| crystal | symmetry | method | unit-cell volume [Å³] | number of formula units Z |
|---|---|---|---|---|
| KLiHgS<sub>2</sub> | I-4m2, no. 119 | r2SCAN+rVV10 | 227.3 | 2 |